Simulation summary

[HSE12] Sc2SnTe4 (Cmmm): cell volume V (14 atoms) = 415.7 Å³
[r2SCAN+rVV10] AgBrSb2Se3 (C2/m): cell volume V = 786.5 Å³, number of formula units Z = 4